Rb2LiRhCl6 (P-3m1) by DFT (r2SCAN) -> bandgap (r2SCAN, SOC not included) 1.98 eV
CH$_{2}$N$_{4}$ (P1, No. 1) by DFT (r2SCAN) -> bandgap (r2SCAN, SOC not included) 5.47 eV
Ca2Zn2As3 (C2/m) by DFT (r2SCAN) -> bandgap (r2SCAN, SOC not included) 0.49 eV
ZrTlLiBr$_{6}$ (P$\bar{3}$1c, No. 163) by DFT (r2SCAN) -> bandgap (r2SCAN, SOC not included) 2.40 eV
Au$_{4}$Cs$_{5}$I (P4/mmm, No. 123) by DFT (r2SCAN) -> bandgap (r2SCAN, SOC not included) 1.64 eV
BaTeO$_{4}$ (I4$_{1}$/a, No. 88) by DFT (r2SCAN) -> bandgap (r2SCAN, SOC not included) 3.42 eV
C$_{15}$H$_{23}$NO$_{5}$ (P1, No. 1) by DFT (r2SCAN) -> bandgap (r2SCAN, SOC not included) 2.49 eV
C$_{4}$H$_{8}$AgNO$_{2}$S (P2$_{1}$2$_{1}$2$_{1}$, No. 19) by DFT (r2SCAN) -> bandgap (r2SCAN, SOC not included) 3.80 eV
AlAgSe$_{2}$ (P$\bar{4}$m2, No. 115) by DFT (r2SCAN) -> bandgap (r2SCAN, SOC not included) 1.35 eV [experiment: AlAgSe2 (chalcopyrite, I-42d): band gap 2.55 eV]
MgCsAsO$_{4}$ (R$\bar{3}$, No. 148) by DFT (r2SCAN) -> bandgap (r2SCAN, SOC not included) 4.54 eV
TlLi$_{4}$SbO$_{6}$ (C2, No. 5) by DFT (r2SCAN) -> bandgap (r2SCAN, SOC not included) 2.68 eV
C4H10I3NOPb (P212121) by DFT (r2SCAN) -> bandgap (r2SCAN, SOC not included) 3.45 eV
Bi$_{2}$Te$_{2}$Se (P2$_{1}$/m, No. 11) by DFT (r2SCAN) -> bandgap (r2SCAN, SOC not included) 0.44 eV [experiment: Bi2Te2Se (R-3m): band gap 0.3 eV]
Rb$_{3}$NaTe$_{2}$O$_{6}$ (P$\bar{3}$m1, No. 164) by DFT (r2SCAN) -> bandgap (r2SCAN, SOC not included) 3.72 eV
MgCu$_{2}$O$_{4}$ (Pbcm, No. 57) by DFT (r2SCAN) -> bandgap (r2SCAN, SOC not included) 0.69 eV
Ag<sub>2</sub>PbTiF<sub>8</sub> (No. 10) by DFT (r2SCAN) -> bandgap (r2SCAN, SOC not included) 1.99 eV
Rb$_{2}$GeAs$_{2}$Se$_{6}$ (P$\bar{3}$, No. 147) by DFT (r2SCAN) -> bandgap (r2SCAN, SOC not included) 0.62 eV
C32H22As2N4O2 (P-1) by DFT (r2SCAN) -> bandgap (r2SCAN, SOC not included) 2.95 eV
Mg$_{2}$YLiS$_{4}$ (P2/m, No. 10) by DFT (r2SCAN) -> bandgap (r2SCAN, SOC not included) 2.17 eV
C$_{6}$H$_{11}$Cl$_{13}$N$_{2}$Zn$_{6}$ (C2, No. 5) by DFT (r2SCAN) -> bandgap (r2SCAN, SOC not included) 4.46 eV
AgCd2AlTe4 (I-42m) by DFT (r2SCAN) -> bandgap (r2SCAN, SOC not included) 1.45 eV
Ca$_{6}$As$_{2}$PI$_{3}$ (C2/m, No. 12) by DFT (r2SCAN) -> bandgap (r2SCAN, SOC not included) 1.85 eV
CaRb$_{2}$CsF$_{5}$ (Immm, No. 71) by DFT (r2SCAN) -> bandgap (r2SCAN, SOC not included) 6.50 eV
CsSc$_{3}$Se$_{2}$O$_{6}$F$_{6}$ (P$\bar{3}$m1, No. 164) by DFT (r2SCAN) -> bandgap (r2SCAN, SOC not included) 4.85 eV